First-principles data

Within r2SCAN+U shifted to the HSE06 gap, Na2Mn2CrO6 [C2] is found to have an absorption threshold for vertical transitions at α = 1 μm⁻¹ of 3.10 eV, a computed energy difference ΔE (absorption onset minus band gap) of 0.53 eV, an absorption threshold for vertical transitions at α = 10 μm⁻¹ of 3.47 eV, an α_dir(589 nm) of 0.00 per μm and a η_max of an ideal 0.5 μm thick solar cell (direct transitions only) of 2.2 %.
Within r²SCAN, beta-SiB3 is found to have a formation energy from the elements of -0.04 eV atom⁻¹.